Calculated properties

Task: estimate the r²SCAN+rVV10 result for monoclinic CoBa₂I₆ (C2/m).
Answer: min. optical phonon freq. at Γ (imag. as negative) -84.41 cm^-1

Q: What does HSE give for LaCu2Zn2 (I4/mmm) (+2% biaxial strain in the (110) plane)?
A: The average DOS within approximately ±0.2 eV of the Fermi level is 0.503 states/eV per atom, the strain energy per atom is 1.530 meV per atom and the average in-plane stress (tensile positive) is 1.181 GPa.

Task: estimate the r²SCAN+rVV10 result for amorphous La₁₉.₄Te₁₇.₂O₆₃.₄ (remark: a learned potential made the glass).
Answer: mean Born effective charge (BEC) on lanthanum atoms 4.21 e, mean Born effective charge (BEC) on oxygen atoms -2.24 e and mean Born effective charge (BEC) on tellurium atoms 3.53 e

Task: estimate the HSE result for monoclinic RbCoNpS₃ (P2₁/m).
Answer: calculated band-gap energy 0.8 eV

Task: estimate the r²SCAN+rVV10 result for triclinic GeTeCl (P-1).
Answer: me* 0.19 mₑ

Task: estimate the r²SCAN+rVV10 result for monoclinic YIn₂PuSe₄ (P2/m).
Answer: occupied Pu 5f band center relative to the valence band maximum -0.84 eV, electron occupation of the 4p subshell per selenium atom 4.5 and occupied Se 4p band center relative to the valence band maximum -2.94 eV

Task: estimate the r²SCAN+rVV10 result for tetragonal Mg₂CdZn₂Te₅ (I-4m2).
Answer: shear modulus G 16.7 GPa, Young's modulus of elasticity 44.4 GPa, Poisson's coefficient ν 0.33, density 4.91 g/cm³, bulk modulus of elasticity 44.0 GPa and universal elastic anisotropy index 0.78

Task: estimate the GGA-PBEsol result for a neutral Ni vacancy defect (site 1 of 2) in hexagonal FePdNi₆ (P-6m2) (24-atom cell, from the pure elements).
Answer: defect formation enthalpy ΔHf 1.5 eV

Task: estimate the r²SCAN result for CuInZrSe3 (P21/m).
Answer: minimum copper–selenium bond distance d_min 2.42 Å, minimum zirconium–selenium bond distance d_min 2.63 Å and minimum indium–selenium bond distance d_min 3.23 Å

Task: estimate the r²SCAN result for hexagonal HfMoP (P-62m).
Answer: superconducting Tc (mu* = 0.10) 0.00 K and superconducting Tc (mu* = 0.16) 0.00 K

Q: What does GGA-PBEsol give for Ba3SrGe2Te8 (Pm) (remark: without LO-TO splitting)?
A: The highest Γ-point phonon frequency is 234 cm^-1.

Task: estimate the r²SCAN result for MgGa6 (P4/nbm).
Answer: principal component of the electric field gradient at the magnesium site -1.09 ×10²¹ V/m², asymmetry parameter of the electric field gradient at Mg 0.00, Mg quadrupolar coupling constant CQ (absolute value) 5.24 MHz and highest NQR transition frequency for Mg 1.57 MHz